With r2SCAN, we obtain for CaSc3Pt4 (space group P4/mmm) a mean net atomic charge of Ca from Bader analysis of 1.37 e, a mean net atomic charge of Sc from Bader analysis of 1.68 e and a mean net atomic charge of Pt from Bader analysis of -1.60 e. Calculations on wurtz-stannite Cu2FeS4Si with r2SCAN yield a per cent change in a-axis length for a unit-cell volume change of 1 per cent of 0.34, a Δb/b (%) per 1% ΔV/V of 0.38 and a percentage change in lattice constant c for a volume change of 1% of 0.29. With r2SCAN, we obtain for hexagonal In2Mg6Rh (space group P-62m) an electron occupation of the 4d subshell per rhodium atom of 9.0, a barycentre of the filled part of the Rh 4d band referenced to the Fermi energy of -2.13 eV, an electron occupation of the 5s subshell per indium atom of 1.6, a barycentre of the filled part of the In 5s band referenced to the Fermi energy of -5.53 eV, an electron occupation of the 5p subshell per indium atom of 3.3 and a barycentre of the filled part of the In 5p band referenced to the Fermi energy of -2.58 eV. Calculations on the (100) surface of RbSnCl3 (space group P21/m) (5.5 Å film) with r2SCAN yield a calculated direct band gap of 4.003 eV. Calculations on monoclinic CaDy16HfS19Se8 (space group Cm) with r2SCAN yield a volumetric mass density of 5.51 g/cc and an energy above the convex hull of competing phases of 42 meV atom⁻¹. Calculations on hexagonal PdRhTe3 (space group P63mc) with r2SCAN+rVV10 yield a heat of formation of -0.37 eV/atom. With r2SCAN+rVV10, we obtain for monoclinic I8Rb2TcTl (space group P2/m) an occupied Tc 4d band center relative to the valence band maximum of -2.99 eV, an electron occupation of the 5p subshell per iodine atom of 5.3 and an occupied I 5p band center relative to the valence band maximum of -2.03 eV. Calculations on orthorhombic Ca2MoO4 (space group Pbca) (calculated at 300 K) with r2SCAN+U yield an intragrain lattice thermal conductivity along a for a grain size of 100 nm of 4.5 W/(m·K), a b-axis κph within one 100 nm crystallite of 4.4 W/(m·K) and a κL along c in a single 100 nm grain of 3.8 W/(m·K).